Calculations on tetragonal magnesium chromium fluoride (Mg₂CrF₆) (P4₂/mnm) with r2SCAN + spin-orbit coupling yield a magnetocrystalline anisotropy energy per unit volume of 0.19 MJ/m³, a magnetic anisotropy ΔE of 0.12 meV per magnetic atom, an anisotropy field of 1.0 T, a magnetic hardness parameter √(K/(μ₀M_s²)) of 1.07, a theoretical limit of the magnetic energy product (BH)_max of 41 kJ/m³ and a spin-only magnetisation of 0.45 T.
Calculations on tetragonal Y₂VPt₉ intermetallic (P4/mmm) with r2SCAN + spin-orbit coupling yield a magnetocrystalline anisotropy energy per unit volume of 2.86 MJ/m³ and a magnetic anisotropy ΔE of 3.5 meV per magnetic atom.
With r2SCAN + spin-orbit coupling, we obtain for MgIrF6 (P312) a magnetocrystalline anisotropy energy per unit volume of -21.4 MJ/m³ and a magnetic anisotropy ΔE of -13 meV per magnetic atom.
Calculations on orthorhombic V₂NiPt₈ intermetallic (Immm) with r2SCAN + spin-orbit coupling yield a magnetocrystalline anisotropy energy per unit volume of 0.33 MJ/m³ and a magnetic anisotropy ΔE of 0.34 meV per magnetic atom.
With r2SCAN + spin-orbit coupling, we obtain for Ba2Mn2S5 (C2/m) a magnetocrystalline anisotropy energy per unit volume of 0.061 MJ/m³ and a magnetic anisotropy ΔE of 0.042 meV per magnetic atom.
Calculations on Fe2Co5Ni (I4/mmm) with r2SCAN + spin-orbit coupling yield a magnetocrystalline anisotropy energy per unit volume of -0.67 MJ/m³, a magnetic anisotropy ΔE of -0.046 meV per magnetic atom and a spin-only magnetisation of 2.03 T.
With r2SCAN + spin-orbit coupling, we obtain for tetragonal vanadium antimonide (V₅Sb₄) (I4/m) a magnetocrystalline anisotropy energy per unit volume of -0.36 MJ/m³, a magnetic anisotropy ΔE of -0.084 meV per magnetic atom and a spin-only magnetisation of 0.36 T.
With r2SCAN + spin-orbit coupling, we obtain for CoRu2Al3 (P4/mmm) a magnetocrystalline anisotropy energy per unit volume of 0.090 MJ/m³ and a magnetic anisotropy ΔE of 0.043 meV per magnetic atom.
With r2SCAN + spin-orbit coupling, we obtain for orthorhombic MnSbSe₂Br (Pnma) a magnetocrystalline anisotropy energy per unit volume of 0.10 MJ/m³ and a magnetic anisotropy ΔE of 0.082 meV per magnetic atom.